Computed values

Q: What does DFT (r2SCAN) give for cubic YRh₃C in Pm3̄m, No. 221?
A: The net magnetic moment is 0.00 μB/formula unit.

Task: estimate the DFT (r2SCAN) result for tetragonal Y₂CoOs₃Si₄ in P4mm, No. 99.
Answer: net magnetic moment 0.00 μB/formula unit

Task: estimate the LAK result for orthorhombic Nb₂Be₃Si in Fmmm, No. 69.
Answer: net magnetic moment 0.00 μB/formula unit

Task: estimate the DFT (r2SCAN) result for SnSi7N10 in P21/m.
Answer: net magnetic moment 0.00 μB/formula unit

Q: What does r2SCAN+rVV10 give for wurtzite-derived ZnTiN₂?
A: The net magnetic moment is 0.00 μB/formula unit.

Task: estimate the AM05 result for tetragonal Th₃Si₂ in P4/mbm, No. 127.
Answer: net magnetic moment 0.00 μB/formula unit

Q: What does DFT (r2SCAN) give for monoclinic MoCrP₄ in Cm, No. 8?
A: The net magnetic moment is 0.00 μB/formula unit.

Task: estimate the r2SCAN+U result for monoclinic CeIn₂GaBr₆ in P2₁/c, No. 14.
Answer: net magnetic moment 1.0 μB/formula unit

Task: estimate the r2SCAN+rVV10 result for rhombohedral CuGeAsS in R3m, No. 160.
Answer: net magnetic moment 0.00 μB/formula unit

Task: estimate the DFT (r2SCAN) result for FeTiSiO5 in C2/c.
Answer: net magnetic moment 0.00 μB/formula unit

Task: estimate the r2SCAN+rVV10 result for monoclinic MnZrTe₃ in P2₁/m, No. 11.
Answer: net magnetic moment 0.00 μB/formula unit

Task: estimate the DFT (r2SCAN) result for hexagonal HfTaAlC in P6̄m2, No. 187.
Answer: net magnetic moment 0.00 μB/formula unit